{"compound": "Ba2CaSn6", "space_group": "P-3m1", "method": "DFT (r2SCAN)", "principal EFG component V_zz at the Ba site [×10²¹ V/m²]": -3.54, "η_Q(Ba)": 0.00, "unsigned quadrupole coupling constant (QCC) of Ba [MHz]": 20.2, "highest pure quadrupole resonance frequency of barium [MHz]": 10.1, "principal EFG component V_zz at the Ca site [×10²¹ V/m²]": -1.56, "η_Q(Ca)": 0.00}
{"compound": "MgZn4Se4Te", "space_group": "Imm2", "method": "BLYP", "electron effective mass [mₑ]": 0.11}
{"compound": "C9H25NOPbSi2", "space_group": "P-1", "method": "r2SCAN+rVV10", "m_e* (19° from c*) [mₑ]": 7.3, "effective electron mass at 4° to the b* axis [mₑ]": 48}
{"compound": "RbIn(CO3)2", "space_group": "R-3", "method": "r2SCAN shifted to the HSE06 gap", "RI (long-wavelength limit)": 1.61, "electronic part of the relative permittivity (ε_el)": 2.59, "refractive index n (λ = 589 nm)": 1.62, "long-wavelength Δn": 0.158, "birefringence (λ = 589 nm)": 0.167, "Abbe value": 56}
{"compound": "Cs2Li4ReO6", "space_group": "P-3m1", "method": "TASK", "calculated band-gap energy [eV]": 0.20}
{"compound": "BiP3O9", "space_group": "P21/c", "system": "holes", "method": "HSE06 + SOC", "S at carrier concentration 1e+18 cm⁻³ and T = 600 K [uV/K]": 667, "S at carrier concentration 1e+19 cm⁻³ and T = 600 K [uV/K]": 469, "S at carrier concentration 1e+20 cm⁻³ and T = 600 K [uV/K]": 273, "S at carrier concentration 1e+21 cm⁻³ and T = 600 K [uV/K]": 95}
{"compound": "Ag2CdSiSe2S2", "space_group": "C2", "method": "DFT (r2SCAN)", "Frohlich constant for electrons": 0.508, "electron polaron binding energy [meV]": 13, "electron effective mass including polaronic renormalisation [mₑ]": 0.19, "Fröhlich electron-phonon coupling parameter for holes": 1.31, "stabilisation energy of the hole polaron [meV]": 35, "h⁺ polaron eff. mass [mₑ]": 1.4}
{"compound": "HfMn6Al6", "space_group": "Imm2", "method": "DFT (r2SCAN)", "remark": "metallic, and in good metals electrons carry most of the heat", "bulk-to-shear modulus ratio": 1.19, "v_l [km/s]": 6.09, "S-wave velocity V_S [km/s]": 3.83, "average elastic wave velocity v_m [km/s]": 4.22, "Debye characteristic temperature [K]": 511, "κ_min [W/m-K]": 1.3}
{"compound": "Li3LaAs2", "space_group": "P-3m1", "method": "DFT (r2SCAN)", "E_g (r2SCAN, no SOC) [eV]": 0.81}
{"compound": "In2Al5Sb7", "space_group": "I-4m2", "method": "rMS-RPBEl", "remark": "doubtful: it includes the strain energy of another functional's geometry", "formation energy per atom [eV/atom]": -0.15}
{"compound": "Ti2O2(PO4)", "space_group": "C2/m", "method": "r2SCAN+U", "P–O nearest-neighbor distance [Å]": 1.53, "Ti–O nearest-neighbor distance [Å]": 1.75}
{"compound": "LaGeTeO6", "space_group": "P312", "method": "hybrid DFT (HSE06)", "calculated lowest direct bandgap [eV]": 3.66}